LiAuF4 (lithium tetrafluoroaurate) (C2/c, #15), native F interstitial, under the most favorable growth conditions for the defect by r2SCAN with HSE06 band edges → formation energy with Fermi level at valence band top (charge 0) 1.81 eV, formation energy with Fermi level at valence band top (charge -1) 4.15 eV
W2IrNi (P4/mmm, #123) by HSE06 → lowest optical phonon at the zone centre (negative if imaginary) 122.8 cm⁻¹
Hf3Zn3N (Fd-3m, #227) by revTPSS → volume 15.0 Å³/atom
YNbRh2Sb2 (Pmn2_1, #31), mobile electrons by r2SCAN + spin-orbit coupling (remark: The undoped crystal's own electrons and holes change the coefficient by 10 μV/K or more up to 10¹⁸ per cm³ at 600 K and up to 10¹⁹ at 900 K, and the second set's often at heavier doping and lower temperature too. Those values hang on the gap, and on giving electrons and holes the same relaxation time. HSE06 gives these bands a gap of 1.07 eV) → Seebeck coefficient at 300 K (doping 1e+18 per cm³) -510 μV/K, Seebeck coefficient at 300 K (doping 1e+19 per cm³) -318 μV/K, Seebeck coefficient at 300 K (doping 1e+20 per cm³) -156 μV/K, Seebeck coefficient at 300 K (doping 1e+21 per cm³) -43 μV/K